DFT results

- Sc6Al2CO in Fm-3m, #225: r²SCAN ε2 at 0.5 eV excluding the intraband (Drude) term 0.18, ε2 at 0.75 eV excluding the intraband (Drude) term 0.71, ε2 at 1 eV excluding the intraband (Drude) term 5.7, ε2 at 1.25 eV excluding the intraband (Drude) term 16, ε2 at 1.5 eV excluding the intraband (Drude) term 17, ε2 at 2 eV excluding the intraband (Drude) term 24
- ZrS2 in R-3m, #166: optB88-vdW calculated min. direct gap 1.482 eV
- BeGeSb2(110) in I-42d, #122, 4.1 Å film: r²SCAN conduction band minimum below the vacuum level 4.48 eV
- HgV4O10 in C2/m, #12: r2SCAN+U bulk modulus B 68 GPa
- MoBr2Cl2 in P2/c, #13: r2SCAN+D4 (remark: the magnetic order is undecided) highest magnetic moment on any atom 1.40 Bohr magnetons, μ_0M_s 0.17 T, lowest energy among non-FM spin configurations, referenced to FM 2 meV per magnetic atom
- Sc6Ga2Al in P-62m, #189: r²SCAN net spin moment 0.36 μB per atom
- Sn5TeS4 in C2/m, #12: r2SCAN with spin–orbit coupling (remark: The undoped crystal's own electrons and holes change the coefficient by 10 μV/K or more up to 10¹⁹ per cm³ at 300 K, up to 10¹⁹ at 600 K and up to 10²⁰ at 900 K, and the second set's often at heavier doping and lower temperature too. Those values hang on the gap, and on giving electrons and holes the same relaxation time. r2SCAN can close a real gap. HSE06 gives these bands no gap) intrinsic thermopower along the most conductive direction at 300 K -16 μV K⁻¹, Seebeck coefficient S of the undoped material at 600 K along the axis of second-highest conductivity 28 μV K⁻¹, Seebeck coefficient S of the undoped material at 900 K along the axis of second-highest conductivity 32 μV K⁻¹
- Ti5Se4(101) in I4/m, #87, 6.5 Å film: r2SCAN+D3(BJ)-ATM electronic density of states near the Fermi level (within about 0.2 eV) 0.986 states/eV per atom